DFT results

Compound & Symmetry & System & Method & Lattice thermal conductivity within one 100 nm grain (a) [W/(m K)] & Lattice thermal conductivity within one 100 nm grain (b) [W/(m K)] & Lattice thermal conductivity within one 100 nm grain (c) [W/(m K)] \\
\hline
Tb$_{2}$OS$_{2}$ & P2$_{1}$/c & at 300 K & r2SCAN meta-GGA & 2.2 & 2.8 & 2.5 \\
LiTaTeO$_{6}$ & R3 & at 300 K & r2SCAN meta-GGA & 8.1 & 8.1 & 10 \\
La$_{3}$MnGaS$_{7}$ & P6$_{3}$ & at 300 K & r2SCAN meta-GGA & 1.0 & 1.0 & 1.6 \\